* SrRhSb2 (Cmcm, No. 63): r2SCAN+rVV10 conventional cell volume 409.9 Å³, number of formula units Z 4
* WMoO6 (Amm2): vdW-DF-C09 unit cell volume 193.9 Å³, number of atoms in the cell 16
* Li2GeSe3 (Imm2, No. 44): AM05 unit cell volume (12 atoms) 289.7 Å³
* ZnTa2O6 (C2, No. 5): DFT (PBEsol) volume of the unit cell (18 atoms) 222.2 Å³
* Ga8Se7S (P3m1, No. 156): PBE+D3(BJ) conventional cell volume (16 atoms) 384.7 Å³
* LaYAl2 (P4/mmm): WC cell volume V 98.99 Å³, number of formula units Z 1
* LiRu3Si2 (I4/mmm, No. 139): r2SCAN meta-GGA conventional cell volume (Z = 4) 290.6 Å³
* Mg(NO3)2 (Pa-3, No. 205): HSE06 hybrid DFT unit-cell volume 439.2 Å³, number of formula units Z 4
* TiNbC2 (P-6m2, No. 187): DFT (PBEsol) volume of the unit cell (Z = 1) 49.55 Å³
* CaLaRu4Si4 (P4/mmm): r2SCAN+rVV10 unit cell volume 172.2 Å³, number of atoms in the cell 10
* KNa2As (Fm-3m): PBEsol+D3(BJ) cell volume (16 atoms) 364.1 Å³
* La2ScNi2 (P4/mbm): r2SCAN meta-GGA unit cell volume (10 atoms) 226.0 Å³
* InGa4AlN6 (R3, No. 146): r2SCAN+D4 conventional cell volume (hexagonal axes, 36 atoms) 421.6 Å³
* LaTcN3 (C2/c, No. 15): r2SCAN meta-GGA conventional cell volume (40 atoms) 644.8 Å³
* Hg3ZnSe4 (I-42m, No. 121): DFT-LDA volume of the conventional unit cell (16 atoms) 421.8 Å³
* CuHg2BS4 (I-4, No. 82): r2SCAN+D4 volume of the conventional unit cell (Z = 2) 304.0 Å³